formula	space group	method	unit cell volume [Å³]	number of atoms in the cell
Ti₂TaGe₂	P4/mbm	r2SCAN	160.1	10